Calculated properties

Pb₄AtBr₇ (No. 156) by r²SCAN+rVV10 shifted to the HSE06 gap → zero-frequency electronic refractive index 2.27, ε_∞ 5.16, refractive index at 589 nm 2.41, zero-frequency electronic birefringence Δn(0) 0.080, optical anisotropy Δn (589 nm) 0.096, Abbe value 12
K₂Y₂NpSe₆ (No. 12) by r²SCAN+rVV10 shifted to the HSE06 gap → zero-frequency electronic refractive index 2.24, ε_∞ 5.01, refractive index at 589 nm 2.38, zero-frequency electronic birefringence Δn(0) 0.188, optical anisotropy Δn (589 nm) 0.260, photon energy hν at the 1 per micron onset of direct absorption 2.75 eV